{"formula": "Ga6RhIr2", "sg": "P-3m1", "case": "Cd_Ga defect (next to 4 Ir), 1/24 substitution", "xc": "MS-PBEl", "mean density of states in a window of roughly ±0.4 eV centred on EF [states/eV per atom]": 0.411}
{"formula": "Sc2TaTi3Fe6", "sg": "I4mm", "xc": "r²SCAN+rVV10", "mean density of states in a window of roughly ±0.4 eV centred on EF [states/eV per atom]": 0.293, "mixing energy relative to ScTi2Fe3 and ScTa2Fe3 in the P4/mmm structure [meV per atom]": -25.88}
{"formula": "rock salt NbC", "sg": "Fm-3m", "xc": "r²SCAN", "mean density of states in a window of roughly ±0.4 eV centred on EF [states/eV per atom]": 0.352}
{"formula": "Zn3PdY3Si2", "sg": "P31m", "case": "neutral V_Si defect, 27 atoms per supercell", "xc": "r²SCAN", "mean density of states in a window of roughly ±0.4 eV centred on EF [states/eV per atom]": 0.426}